crystal  space group  system  theory  remark  result
Bi(0001) on top of molybdenum disilicide-structured WSi2(001)  -  -  r²SCAN+rVV10  -  interface separation energy 0.97 J/m²; Wad (capped at 2γ_metal) 0.62 J/m²; wetting angle 0 deg; equilibrium interface separation deq 2.45 Å
orthorhombic Zn2SnGeN4  Pmn21  calculated at 600 K  r2SCAN meta-GGA  -  heat-carrier mean free path (median) 160 nm; κ-weighted median phonon speed 3.3 km/s; median heat-carrier lifetime 40 ps
monoclinic MgPSe2S  C2/m  calculated at 600 K  r²SCAN+rVV10  -  phonon thermal conductivity in the a direction inside one 100 nm grain 2.7 W/mK; intragranular κ_lat along the b axis (grain size 100 nm) 2.5 W/mK; κL ∥ c (within one 100 nm grain) 0.64 W/mK
tetragonal Ca2YPt2 intermetallic  P4/mbm  -  r2SCAN meta-GGA  -  avg. Bader charge (Ca) 1.33 e; avg. Bader charge (Y) 1.03 e; avg. Bader charge (Pt) -1.85 e
monoclinic MgH2Se2O8  P21/c  (0 1 0)-oriented surface, top layer a half layer of O, then Se, O, a half layer of O, O, H, Mg, H, O, 2 O, O, Se, Se, O, 2 O and O, from the bulk band edges  r2SCAN meta-GGA  -  surface ionization potential (IP) 10.15 eV
monoclinic AgFeF5 (silver iron fluoride)  C2/c  -  r²SCAN+U  -  V/N 14.2 Å³ per atom
trigonal NaTlZnF6 (sodium thallium zinc fluoride)  P-31c  -  r²SCAN shifted to the HSE06 gap  -  E_onset (direct absorption, α = 1/μm) 5.43 eV; calculated absorption onset relative to the band gap 0.50 eV; E_onset (direct absorption, α = 10/μm) 6.14 eV; α_direct at λ = 589 nm 0.00 per μm; ideal PCE at 0.5 μm absorber thickness (direct transitions only) 0.0 %
tetragonal ScTi3Sb2 (scandium titanium antimonide)  I4mm  -  r2SCAN meta-GGA  metallic, and in good metals electrons carry most of the heat  bulk-to-shear modulus ratio 1.90; P-wave velocity VP 5.12 km/s; transverse wave speed cT 2.85 km/s; average speed of sound 3.17 km/s; Debye temperature TD 347 K; minimum lattice thermal conductivity 0.81 W/mK
Nb2Ru3Ge2  R3m  -  HSE06 + spin-orbit coupling  -  Seebeck coefficient Sa of the undoped material at 600 K -77 uV/K; Seebeck coefficient Sa of the undoped material at 900 K -52 uV/K; thermopower S (undoped, c direction, 600 K) -561 uV/K; thermopower S (undoped, c direction, 900 K) -374 uV/K
tetragonal La2NbIr3Ge4 (lanthanum niobium iridium germanide)  P-4m2  -  r2SCAN meta-GGA  -  absorption cross section per unit volume of a small sphere in water from 400 to 700 nm 16 μm²/μm³; absorption cross section per unit volume of a small sphere in water from 700 to 1350 nm 5.8 μm²/μm³
monoclinic CaSO4·2H2O  C2/c  valence-band holes  r²SCAN + spin-orbit coupling  The holes are so heavy that they may hop rather than move in bands, which the calculation assumes  maximum power factor per unit relaxation time (PF/τ) at 300 K 8.9 ×10¹⁰ W/(m K² s); maximum power factor per unit relaxation time (PF/τ) at 600 K 9.9 ×10¹⁰ W/(m K² s); maximum power factor per unit relaxation time (PF/τ) at 900 K 10 ×10¹⁰ W/(m K² s)
tetragonal BaFeRhP2 (barium iron rhodium phosphide)  I-4m2  uniaxially strained by +0.5% along [001]  HSE06 hybrid DFT  -  softest optical mode frequency at q = 0 (negative if unstable) 85.77 1/cm
hexagonal GdRu3B2 (gadolinium ruthenium boride)  P6/mmm  -  r2SCAN meta-GGA  -  modulus of the ruthenium nuclear quadrupole coupling e²Qq/h 71.0 MHz; frequency of the uppermost Ru NQR line 18.9 MHz; B-site Vzz -0.15 ×10²¹ V/m²; asymmetry parameter of the electric field gradient at B 0.00; modulus of the boron nuclear quadrupole coupling e²Qq/h 0.145 MHz; frequency of the uppermost B NQR line 0.073 MHz
orthorhombic BaAu2SiTe4  I222  (0 0 1)-oriented surface, top layer AuTe2, then BaSi, from the bulk band edges  r²SCAN+rVV10  -  surface ionization potential (IP) 4.70 eV
orthorhombic Cr5C2Se  Cmmm  -  r2SCAN meta-GGA  the magnetic order is undecided  largest atom-resolved magnetic moment 3.62 μB; saturation magnetic polarisation Js 0.14 T; absolute spin polarisation at the Fermi level 9 %
KYS2  R-3m  -  DFT (PBEsol)  -  total (electronic + ionic) dielectric constant 11.9
monoclinic AgPuBr4 (silver plutonium bromide)  C2/m  -  r²SCAN+rVV10 shifted to the HSE06 gap  -  refractive index at 589 nm for light polarized along a 1.93; refractive index at 589 nm for light polarized along b 2.01; principal refractive index at 589 nm (axis nearly normal to the ab plane) 2.01
tetragonal Ba2Ag3SnBi4 intermetallic  P-4m2  -  r²SCAN+rVV10  -  Ba-site Vzz 0.47 ×10²¹ V/m²; asymmetry parameter of the electric field gradient at Ba 0.68; modulus of the barium nuclear quadrupole coupling e²Qq/h 2.68 MHz; frequency of the uppermost Ba NQR line 1.44 MHz; Sn-site Vzz -19.0 ×10²¹ V/m²; asymmetry parameter of the electric field gradient at Sn 0.00
Zr2VN3  Immm  j: 0.2, double counting: fixed, bands: pbesol, kelvin: 600  PBEsol+DMFT at 600 K with J = 0.2 eV and a fixed double counting, paramagnetic  -  DMFT bandgap Eg in the PM phase 0.0 eV; DMFT mass enhancement 1.47; γ per formula unit (DMFT) 11.8 mJ/(mol K²); largest PM-state long-lived site magnetic moment along one axis calculated with DMFT 0.50 μB; largest instantaneous local magnetic moment along one axis from DMFT 1.64 μB
Nb2AlC MAX phase  P63/mmc  +1.2% uniaxial strain along [11-20]  r2SCAN meta-GGA  -  V/N 14.6 Å³ per atom
orthorhombic Ca4AlSi3 (calcium aluminum silicide)  Pmm2  -  r2SCAN meta-GGA  -  ρλ along the worst axis 358 ×10⁻¹⁶ Ω m²
monoclinic Sr2P6O17  P21  Li at an interstitial site (Li_i), Δμ at the growth limit of lowest defect ΔHf  r²SCAN with HSE06 band edges  further charges may be stable  formation energy (charge +1, Fermi level at VBM) -2.44 eV
WMoAl10  P312  -  r2SCAN meta-GGA  -  V/N 15.1 Å³ per atom
tetragonal Ba2Cu3CmO6  P4/mmm  -  r²SCAN+U  -  Cm spin moment magnitude (with SOC) 6.30 μB
tetragonal Nb3Au2 intermetallic  I4/mmm  (001) in-plane biaxial strain of +2.4%, no out-of-plane cell relaxation  HSE06 hybrid DFT  -  calculated band gap Eg 0.00 eV
triclinic Mo2O5 (molybdenum oxide)  P-1  -  r²SCAN+U  -  crystal density 4.18 g/cm^3; energy above the convex hull of competing phases 33 meV atom⁻¹
monoclinic YAl3N4 (yttrium aluminum nitride)  Cm  -  r2SCAN meta-GGA  -  hydrogenic donor ionization energy ED 41.3 meV; aB* of a hydrogen-like donor 16.8 Å; static dielectric constant for point-charge screening 10.3
monoclinic BaAg6Mg2Ge4O12  C2/m  -  r2SCAN meta-GGA  -  shear modulus of elasticity 52 GPa; Young's modulus 137 GPa
zincblende ZnS  -  Sb_i migration, q = +1  CCSD(T) embedded in RPA+  this method missed its lab check  migration energy for three-dimensional diffusion 0.77 eV
tetragonal Tm3RuZn2 intermetallic  P4/mmm  -  r2SCAN meta-GGA  -  ΔEf -0.48 eV per atom
trigonal YAu2Zn2Ga intermetallic  P-3m1  -  r2SCAN meta-GGA  -  plasma energy ħω_p 5.75 eV; r.m.s. Fermi speed 8.18 ×10⁵ m/s; ρλ 13.0 ×10⁻¹⁶ Ω m²; lowest Drude plasma frequency 5.50 eV; maximum plasma energy ħω_p 5.87 eV; ρ0λ along the best axis 12.7 ×10⁻¹⁶ Ω m²
orthorhombic Ga2CrSbO8  Cmmm  calculated at 600 K  r²SCAN+U  -  cubic anharmonic force as a percentage of the harmonic force at classical thermal displacements 19; 100 × τ_4ph⁻¹/τ_total⁻¹ for heat-carrying modes 10; percentage contribution of tunneling to thermal conductivity 14